Computed values

At the HSE06 hybrid DFT level, Mg on Cu's site in Cu2ZnSiS4 (Pc) (site 2a at 0 0.15 0) shows a (-/+) charge transition level above the VBM of 2.62 eV and a (-/+) charge transition level below the CBM of 0.44 eV.

At the r2SCAN meta-GGA level, Zr2Si2SeS (P4mm) shows a modulus of rigidity (G) of 75.7 GPa, a Young's modulus (Y) of 185 GPa, a Poisson's ratio of 0.22, a crystallographic density Dx of 5.40 g/cm3, a K of 102 GPa and a universal elastic anisotropy (AU) of 1.5.

According to r2SCAN meta-GGA, the neutral Al vacancy in Al5Ti2Sc (I4/mmm) (Al-rich growth, Wyckoff site 2b at x = 0, y = 0, z = 0.5) has a formation energy of 1.87 eV.

At the BEEF-vdW level, Ta4Cr3 (P6/mmm) shows a softest optical mode frequency at q = 0 (negative if unstable) of 107.8 cm⁻¹.

According to r2SCAN meta-GGA, GaV2Ta (P4/mmm) has an elastic modulus c11 of 272 GPa, an elastic modulus c12 of 44.0 GPa, an elastic modulus c13 of 113 GPa, an elastic modulus c33 of 205 GPa, an elastic modulus c44 of 126 GPa and an elastic modulus c66 of 64.8 GPa.

At the r2SCAN+rVV10 level, Cs2AsBr5 (I4mm) shows a mean Cs Bader volume of 38.0 Å3, a mean As Bader volume of 18.7 Å3 and a mean Br Bader volume of 38.5 Å3.

At the r2SCAN meta-GGA level, AlLa6Si2 (Immm) shows a mean La Bader volume of 29.8 Å3, a mean Al Bader volume of 40.2 Å3 and a mean Si Bader volume of 28.8 Å3.

At the r2SCAN meta-GGA level, Zr4Y5 (I4/mmm) shows an elastic modulus c11 of 89.3 GPa, an elastic modulus c12 of 23.2 GPa, an elastic modulus c13 of 44.7 GPa, an elastic modulus c33 of 70.9 GPa, an elastic modulus c44 of 40.6 GPa and an elastic modulus c66 of 8.2 GPa.

At the r2SCAN meta-GGA level, Al5Pd3La (Cmcm) shows a spectral extent of optical hyperbolicity of 0.00 eV and a mean ε2 over 800–2500 nm (interband only, no Drude term) of 44.

According to HSE06 hybrid DFT, the (001) surface plane of CH3CoNa3O7P2 (P21/m) (terminated by 2 Na, with O beneath, from the bulk band edges) has a surface EA of -0.84 eV.

At the r2SCAN meta-GGA level, Ti2FeNiPt2Ga2 (P-4m2) shows a ρλ product along the least favorable axis of 18.0 ×10⁻¹⁶ Ω m².

At the optB88-vdW level, FeCu8 (I4/mmm) (remark: not the ground state; doubtful: it includes the strain energy of another functional's geometry) shows a heat of formation of 0.09 eV atom⁻¹.

According to r2SCAN meta-GGA, CaGeP2O8 (C2/c) has a percent change in lattice parameter a per 1% change in volume of 0.62, a relative change in lattice constant b (%) for a volume expansion of 1% of 0.07 and a percent expansion of the c axis for 1% volume expansion of 0.39.

At the r2SCAN meta-GGA level, Co2NbTi5Zr2 (P4/mbm) shows a ρλ product along the least favorable axis of 28.1 ×10⁻¹⁶ Ω m².

At the r2SCAN+rVV10 with HSE06 band edges level, the Mg vacancy in HgMg3Se4 (P-43m) shows a ZPL energy for electron capture by the +2 charge state of 1.46 eV, a Franck–Condon relaxation energy on electron trapping by the +2 charge state of 1.12 eV, an average vibrational quantum for electron capture by a centre of charge +2 of 18 meV, a lower limit on the Huang–Rhys factor for electron capture by a center of charge +2 of 61.5 and a classical electron capture barrier ΔEb (initial charge +2) of 0.03 eV.

At the r2SCAN+U+rVV10 level, FeCo9O20 (P-1) shows a number of 3d electrons per cobalt atom in filled states of 6.9, a barycentre of the filled part of the Co 3d band referenced to the valence band edge Ev of -3.92 eV, a number of 3d electrons per iron atom in filled states of 5.6, a barycentre of the filled part of the Fe 3d band referenced to the valence band edge Ev of -6.02 eV, a number of 2p electrons per oxygen atom in filled states of 4.8 and a barycentre of the filled part of the O 2p band referenced to the valence band edge Ev of -3.45 eV.